| Crystal | Symmetry | Theory | Remark | Total spin moment [μB per formula unit] |
|---|---|---|---|---|
| Fe2Ru4AlGe | R-3m | r²SCAN | the magnetic order is undecided | 7.39 |
| NiO | I4/mmm | GGA-PBEsol | not the ground state | 1.20 |
| WVS2Se2 | P-6m2 | DFT-LDA | - | 0.02 |
| BaAuInO4 | P-4 | r²SCAN | - | 0.00 |
| Nb2VS6 | Cm | HSE06+D3(BJ) | another spin order may be lower | 3.00 |
| Fe8BeBAs4 | I422 | r²SCAN | - | 19.26 |
| NaCo2(SeO4)2(OH)2 | P-1 | r²SCAN+U | - | 0.00 |
| Ag16Ga16Te7SeS24 | C2 | r²SCANh | - | 0.00 |